Within DFT-r2SCAN, tetragonal KN3 (-1% [100] uniaxial strain) is found to have a softest optical mode frequency at q = 0 (negative if unstable) of 103.6 1/cm, an orientationally averaged electronic relative permittivity ε_r,∞ of 2.486 and a directionally averaged long-wavelength refractive index of 1.577. In experiments on unstrained KN3 (I4/mcm), the electronic permittivity is 2.3. Within vdW-DF3-opt2, the (101) surface of ScZr4In5 [P4/mmm] (9.3 Å film) is found to have a WF of 3.9 eV. Within r²SCAN+rVV10, Na2U2PuSe6 [C2/m] is found to have a sodium electric field gradient (V_zz) of -0.052 ×10²¹ V/m², a η_Q(Na) of 0.72, a Na NQCC (absolute value) of 0.131 MHz and a highest NQR transition frequency for Na of 0.071 MHz. Within DFT-r2SCAN, Ba at infinite dilution in purple plague (AuAl2) (remark: it replaces Al; with a chemical potential of -0.63 eV for the replaced atom) is found to have an impurity solution energy relative to its pure element of 2.60 eV. Within DFT-r2SCAN, Be2SnSiAs4 [I-4] is found to have a band center of the strongest IR absorption of 495 1/cm, an I_IR of the strongest band of 615 km/mol, a combined IR intensity of all vibrational modes of 1923 km/mol and an ω_LO,max of 552 1/cm. Within DFT-r2SCAN, CaYPuO6 [P-31c] is found to have a conduction-band density-of-states effective mass of 14 m₀, an effective DOS N_c (T = 300 K) of 1.4e+21 per cm³, a gap to the next-higher conduction band in the same spin channel of 0.00 eV, a separation between the spin-up and spin-down conduction band minima of 0.14 eV, an effective hole mass of 5.0 m₀ and a density of states effective mass of holes of 4.3 m₀. Within r²SCAN+U, In3VO6 [R-3] is found to have a Curie temperature (Tc) of 3.3 K, a T_MFA of 4.5 K, a T_CW of 3.6 K, a bandwidth of the spin-wave dispersion of 2.7 meV, a quadratic spin-wave dispersion coefficient of 5.2 meV Å² and an exchange stiffness of 0.03 pJ/m. the Pb2ZrTiO6 (001) surface [I4mm] was studied in DFT-r2SCAN, where its E_surf equals 0.8 J/m^2. LaSc2Zn6 [P6/mmm] was studied in DFT-r2SCAN, where its magnetic moment per atom equals 0.1 μB per atom. Nb5Ir [Cmmm] was studied in Ziman's formula (on r²SCAN's electron-phonon coupling, with PBEsol's spin-orbit correction), where its phonon-limited TCR at 300 K (r2SCAN, including any SOC correction) equals 0.374 % per K. Within r²SCAN+U, MgCoGeO4 [Imma] is found to have a magnetic moment per atom of 0.0 μB per atom. Zn3Sb2 [C2/m] was studied in r²SCAN + spin-orbit coupling (remark: The undoped crystal's own electrons and holes change the coefficient by 10 μV/K or more up to 10²⁰ per cm³ at 300 K, up to 10²⁰ at 600 K and up to 10²⁰ at 900 K, and the second set's often at heavier doping and lower temperature too. Those values, of which some even have their sign reversed, hang on the overlap, and on giving electrons and holes the same relaxation time. r2SCAN can close a real gap. HSE06 gives these bands no gap), where its intrinsic thermopower along the third most conductive direction at 300 K equals 38 μV/K, its intrinsic thermopower along the third most conductive direction at 600 K equals 79 μV/K and its intrinsic thermopower along the third most conductive direction at 900 K equals 59 μV/K. Within DFT-r2SCAN, the (110) surface of Pt3Si [C2/m] (ending in Pt over Pt2Si) is found to have a directionally averaged tensile surface stress of 3.9 N/m. SiGe(110) (F-43m)/BP(110) (F-43m) was studied in r²SCAN+rVV10, where its work of separation (WoS) equals 2.45 J/m^2, its smallest cross-interface atomic separation equals 1.99 Å and its interface dipole equals -0.560 eV. Mn23B6 [Fm-3m] was studied in DFT-r2SCAN, where its boron electric field gradient (V_zz) equals -0.46 ×10²¹ V/m², its η_Q(B) equals 0.77, its B NQCC (absolute value) equals 0.447 MHz and its highest NQR transition frequency for B equals 0.244 MHz. Within r²SCAN with HSE06 band edges, Al vacancy in monoclinic AlNbO4 [C2/m] (in the growth that favours it most) (remark: further charges may be stable) is found to have a midgap formation energy of 4.53 eV. Within DFT-r2SCAN, ZnGa2GeN4 [I-4] is found to have a volumetric mass density of 6.11 g/cm3, an energy above the convex hull of competing phases of 20 meV/atom and a cohesive energy per atom of 4.25 eV/atom. Within DFT-r2SCAN, CsRbCuF6 [C2] is found to have a formation energy of -2.1 eV/atom. Al on Si's site in Mg2SiSe4 [Pnma] (in the growth that favours it most) was studied in r²SCAN with HSE06 band edges (remark: further charges may be stable), where its formation energy E_f of the defect with charge +1 for a Fermi level at the top of the valence band equals 1.19 eV, its formation energy E_f of the defect with charge 0 for a Fermi level at the top of the valence band equals 0.86 eV and its formation energy E_f of the defect with charge -1 for a Fermi level at the top of the valence band equals 1.34 eV. Mg2CoRuP2 [Ibam] was studied in DFT-r2SCAN, where its bulk modulus equals 128 GPa. LaBiO2Te [I4mm] (at 300 K) was studied in DFT-r2SCAN, where its wavenumber below which modes carry 50% of the heat in a polycrystal with 100 nm grains equals 62 1/cm and its wavenumber below which modes carry 90% of the heat in a polycrystal with 100 nm grains equals 343 1/cm. Within r²SCAN+rVV10, ZnC2O4N4H6 [Pc] is found to have an energy above hull (E_hull) of 122 meV/atom, a cohesive energy per atom of 4.32 eV/atom and a volumetric mass density of 2.58 g/cm3. Within DFT-r2SCAN, NdTiGe [P4/nmm] (remark: 4f moments left out) is found to have a d ln M/d ln V of 0.01 and a bulk modulus of 78.3 GPa. Within DFT-r2SCAN, ZrIrGa5 [P4/mmm] is found to have a calculated bandgap energy of 0.0 eV.